Formula & Space group & Method & Result \\
\hline
hexagonal Hg$_{2}$CaF$_{6}$ & P-62m & r²SCAN+rVV10 & net magnetic moment per formula unit 0.00 μB \\
trigonal Ca$_{46}$Ba$_{24}$Na$_{3}$P$_{47}$ & P31m & DFT (r2SCAN) & net magnetic moment 0.00 μB/formula unit \\